HSE06 + SOC predicts that n-type carriers in Cu2YLaO4 (P-3m1, no. 164) has a highest power factor over relaxation time (300 K) of 15 ×10¹⁰ W/(m K² s), a highest power factor over relaxation time (600 K) of 34 ×10¹⁰ W/(m K² s) and a highest power factor over relaxation time (900 K) of 48 ×10¹⁰ W/(m K² s).
r²SCAN gives LiF (Fm-3m) an elastic constant C66 of 69.6 GPa.